{"formula": "AuAg2", "sg": "C2/m", "xc": "HISS", "cell volume V (Z = 2) [Å³]": 105.5}
{"formula": "V₇Ge", "sg": "Pm3̄, cubic", "xc": "BEEF-vdW", "conventional cell volume (8 atoms) [Å³]": 108.3}